Calculated properties

Crystal; Theory; Remark; Electron barrier [eV]; Hole barrier [eV]
α-Ga₂O₃ (0001) covered by TaNi₂; r2SCAN with HSE06 band edges; this method failed its lab check; 0.38; 4.24
rhombohedral YOF (0001) with a hexagonal Cr₂AlC (0001) overlayer; r2SCAN+rVV10 with HSE06 band edges; this method failed a lab check: a barrier's change between two metals on one substrate; 2.17; 4.49
orthorhombic BaPbO₃ (121) with a hexagonal NbN (101̄0) overlayer; r2SCAN+rVV10 with HSE06 band edges; this method failed a lab check: a barrier's change between two metals on one substrate; -1.30; 1.82
AlGaN₂ (101̄0) covered by PdBi₂; r2SCAN with HSE06 band edges; this method failed its lab check; 1.94; 2.24
BAs (001) covered by ScB₂; r2SCAN with HSE06 band edges; this method failed its lab check; 0.99; 0.77
ZnSe (001) covered by Pd₅In₃; r2SCAN with HSE06 band edges; this method failed its lab check; 1.12; 1.17
cubic Li₂Te (111) with a trigonal NiTe₂ (0001) overlayer; r2SCAN+rVV10 with HSE06 band edges; this method failed a lab check: a barrier's change between two metals on one substrate; 2.34; 0.58
cubic BaZrO₃ (100) with a tetragonal Ti₄O₅ (001) overlayer; r2SCAN+rVV10 with HSE06 band edges; this method failed a lab check: a barrier's change between two metals on one substrate; 0.707; 3.97
monolayer HfSe₂ contacted by NiSi₂ (111); r2SCAN+rVV10 with HSE06 band edges; this method failed a lab check: a barrier's change between two contacts, against spectra; 0.285; 0.852
c-BN (001) covered by Mo₂C; r2SCAN with HSE06 band edges; this method failed its lab check; 3.03; 2.76
CdTe (001) covered by La; r2SCAN with HSE06 band edges; "this method failed a lab check: a barrier's change between two contacts on one III–V crystal; this method failed a lab check: a barrier's change between two nitrides or other such compounds on Si or Ge"; -0.21; 1.46
InGaAs₂ (110) covered by TaRh₃; r2SCAN with HSE06 band edges; this method failed its lab check; 0.01; 0.51